First-principles data

With r2SCAN shifted to the HSE06 gap, we obtain for CsLiUF8 in #82 an ordinary index n_o at 589 nm (E ⊥ c) of 1.61 and a n (E ∥ c, λ = 589 nm) of 1.65.
With r2SCAN, we obtain for Ni2RuPdAl4 in #166 a worst-axis ρ_0λ of 18.7 ×10⁻¹⁶ Ω m².
With PET-OMAD-S (machine-learned potential), we obtain for Ag6AsPTe8 in #6 a mean atomic volume of 29.9 Å3/atom.
Calculations on K2Ir3O9 in #197 with r2SCAN yield a mean net atomic charge of K from Bader analysis of 0.89 e, a mean net atomic charge of Ir from Bader analysis of 2.15 e and a mean net atomic charge of O from Bader analysis of -0.92 e.
Calculations on Mg2CdZnS4 in #121 with HSE06 yield a clamped-ion dielectric permittivity ε(∞) of 4.41, an optical index n of 2.10, an optical anisotropy Δn of 0.028, a reflectance in the transparent region below the gap of 0.126 and an electronic polarizability of 22.8 Å³ per formula unit.
With r2SCAN, we obtain for Sr2Rh4SnGe3 in P-4m2 a DOS at E_F of 0.46 per eV per atom.
Calculations on Cr2TiTe2Se2 in #8 (superlattice with 1/1 periodicity) with vdW-DF2 (remark: doubtful: it includes the strain energy of another functional's geometry) yield an enthalpy of formation of -0.44 eV atom⁻¹.
Calculations on cubic perovskite RbPbCl3 in Pm-3m with r2SCAN yield a mean atomic volume of 36.1 Å3/atom.